First-principles data

## AgBi₂F₁₂ in P1̄, triclinic
r2SCAN+D4 results
unit cell volume: 219.5 Å³
number of formula units Z: 1

## Ba₂AlBiO₆ in Fm3̄m, cubic
r²SCAN results
unit cell volume: 537.7 Å³
number of formula units Z: 4

## Ca₂BiNbO₆ in P4/mmm, tetragonal
PBE results
unit cell volume (Z = 1): 150.9 Å³

## Hf₂ZrN₄ in Fd3̄m, cubic
PBEsol results
unit cell volume: 732.7 Å³
number of atoms in the cell: 56

## MgBe₂Te₃ in Cmc2₁, orthorhombic
HSE06 results
unit cell volume (Z = 4): 615.6 Å³

## LaCuSn in P6₃/mmc, hexagonal
r²SCAN results
unit cell volume (Z = 2): 151.1 Å³
volume per atom: 25.18 Å³

## KV2Br3Cl3 in Cm
r²SCAN results
unit cell volume (18 atoms): 517.2 Å³
volume per atom: 28.73 Å³

## ScPd in Pm-3m
PBE results
unit cell volume: 36.37 Å³
number of formula units Z: 1